| crystal | symmetry | system | functional | remark | result | measured |
|---|---|---|---|---|---|---|
| Cs2HgO2 | I4/mmm | (001) surface, ending in Cs over O, from the bulk band edges | r2SCAN+rVV10 | - | VBM depth below vacuum 2.78 eV | - |
| V3Ir2 | P4/mmm | - | LDA | doubtful: it includes the strain energy of another functional's geometry | formation enthalpy -0.41 eV atom⁻¹ | - |
| Sn₃(PO₄)F₃ | R3, rhombohedral | CB electrons | HSE06 + SOC | - | Seebeck coefficient at 600 K and a carrier concentration of 1e+18 cm⁻³ -759 uV/K; Seebeck coefficient at 600 K and a carrier concentration of 1e+19 cm⁻³ -561 uV/K; Seebeck coefficient at 600 K and a carrier concentration of 1e+20 cm⁻³ -363 uV/K; Seebeck coefficient at 600 K and a carrier concentration of 1e+21 cm⁻³ -170 uV/K | - |
| Mg3Pd12Sn | P4/mmm | - | r²SCAN | - | small-sphere absorption in water over the 400–700 nm range 16 μm²/μm³; small-sphere absorption in water over the 700–1350 nm range 5.0 μm²/μm³ | - |
| Y₄CoBi | C2/c, monoclinic | - | r²SCAN | - | formation enthalpy -0.38 eV atom⁻¹ | - |
| Cr₃SnS₈ | R3̄m, rhombohedral | - | r²SCAN | - | principal component of the electric field gradient at the chromium site -1.95 ×10²¹ V/m²; EFG asymmetry parameter η at the Cr site 0.45; Cr quadrupolar coupling constant C_Q (absolute value) 7.09 MHz; highest nuclear quadrupole resonance frequency of chromium 3.66 MHz; principal component of the electric field gradient at the tin site -4.30 ×10²¹ V/m²; EFG asymmetry parameter η at the Sn site 0.00 | - |
| Zr₂TiN₃ | Immm, orthorhombic | - | r²SCAN | - | mean Bader effective charge Q_B of Zr 2.03 e; mean Bader effective charge Q_B of Ti 1.76 e; mean Bader effective charge Q_B of N -1.94 e | - |
| YZn₂Ge | P4/mmm, tetragonal | (001)-plane biaxial strain: +2.4% | r²SCAN | - | frequency of the lowest Γ-point optical mode (negative values denote imaginary frequencies) 34.33 cm-1 | - |
| MoGa | R3̄m, rhombohedral | - | r²SCAN | - | cell volume per atom 15.4 A^3/atom | - |
| Hf₃RhN | Cmcm, orthorhombic | - | r²SCAN | - | imaginary dielectric function ε_2 (interband only) at 3 eV 10; imaginary dielectric function ε_2 (interband only) at 5 eV 8.8 | - |
| BaMg₂Bi₂ | P3̄m1, trigonal | - | r2SCAN+rVV10 | - | energy above the convex hull 0.0 meV atom⁻¹; cohesive energy E_c 2.98 eV atom⁻¹; calculated density 5.93 g/cm3; heat of formation with spin-orbit effects included -0.767 eV atom⁻¹ | density = 5.95 g/cm³ (Al2CaSi2 type, X-ray density) |
| Heusler HfPd₂Sn | Fm3̄m, cubic | (001)-plane biaxial strain: -0.8% | HSE06 | - | frequency of the lowest Γ-point optical mode (negative values denote imaginary frequencies) 93.44 cm-1 | - |
| Sc₃PtSi₃ | Pnma, orthorhombic | - | r²SCAN | - | (ρλ)_max (worst transport axis) 38.9 ×10⁻¹⁶ Ω m² | - |
| CaNpZrO₆ | P3̄1c, trigonal | - | r²SCAN | - | energy above the convex hull 85 meV atom⁻¹; cohesive energy E_c 6.57 eV atom⁻¹; calculated density 5.92 g/cm3; heat of formation with spin-orbit effects included -3.364 eV atom⁻¹ | - |
| Sr₆YAl(BO₃)₆ | R3̄, rhombohedral | B-site Be, Δμ at the growth limit of lowest defect ΔH_f | r2SCAN with HSE06 band edges | - | defect formation energy at mid-gap 0.15 eV | - |
| YAgS2 | P2/m | - | r²SCAN | - | mean Bader effective charge Q_B of Ag 0.43 e; mean Bader effective charge Q_B of Y 2.03 e; mean Bader effective charge Q_B of S -1.23 e | - |
| Na₆O(PO₄)Br | F4̄3m, cubic | - | r²SCAN | - | energy above the convex hull 18 meV atom⁻¹; cohesive energy E_c 3.99 eV atom⁻¹; calculated density 2.65 g/cm3 | - |
| ordered SrTe₀.₇₅Se₀.₂₅ | P2/c, monoclinic | - | r2SCAN+rVV10 | - | C46 10.9 GPa | - |
| CdGa4As4Se | R3m | electrons | r2SCAN + SOC | - | maximum S²σ/τ at 300 K for abs(S) ≥ 100 μV/K 0.85 ×10¹⁰ W/(m K² s); maximum S²σ/τ at 600 K for abs(S) ≥ 100 μV/K 2.4 ×10¹⁰ W/(m K² s) | - |
| PdMo(NH3)4O4 | I41/amd | - | r2SCAN+rVV10 | - | K_0 33 GPa | - |
| LaPd₂PtGe | I4mm, tetragonal | - | r²SCAN | - | C11 173 GPa; C12 102 GPa; C13 110 GPa; C33 195 GPa; C44 45.6 GPa; C66 51.6 GPa | - |
| 2H-YCuO₂ | - | (101̄0)-plane biaxial strain: +1.6% | r²SCAN | - | frequency of the lowest Γ-point optical mode (negative values denote imaginary frequencies) 44.33 cm-1; average lattice thermal conductivity at 300 K 22.04 W/(m K); lattice thermal conductivity perpendicular to the c axis at 300 K 18.23 W/(m K); c-axis lattice thermal conductivity at 300 K 29.66 W/(m K); directionally averaged lattice thermal conductivity at 300 K without isotope scattering 22.43 W/(m K) | - |
| Sr₃Ca₂Au | Immm, orthorhombic | - | r²SCAN | - | CIELAB lightness L* 86; CIE 1976 a* coordinate 2; CIELAB b* 7; chroma C* 7 | - |
| Zr₅SiSb₃ | P6₃/mcm, hexagonal | - | r²SCAN | - | Zr 4d contribution to N(E_F) in states per eV per Zr atom 0.62; Si 3p contribution to N(E_F) in states per eV per Si atom 0.097; Sb 5s contribution to N(E_F) in states per eV per Sb atom 0.011; Sb 5p contribution to N(E_F) in states per eV per Sb atom 0.091 | - |